crystal  symmetry  case  theory  result
Ga₄SiO₈  C2/m, #12  -  r2SCAN  electron effective mass along the b axis 0.30 m_0; electron effective mass in a direction tilted 17 degrees from the c axis 0.31 m_0; electron effective mass m* along a direction tilted 17° from the reciprocal axis a* 0.37 m_0
scheelite-type calcium tungstate  -  Se replacing W, 10% Se-doped  HSE06  a 5.246 Å; lattice constant c 11.43 Å; ⟨d⟩ from the doped site to its 4 NNs 1.645 Å; ΔV/V (per-atom volumes) -0.419 %
NbTaC  P3m1, #156  neutral Ta antisite on the Nb site, 27-atom supercell, referenced to the pure elements  r2SCAN  defect formation energy -0.13 eV
stoppaniite (Fe₂Be₃Si₆O₁₈)  -  -  r²SCAN+U  heat of formation -2.86 eV atom⁻¹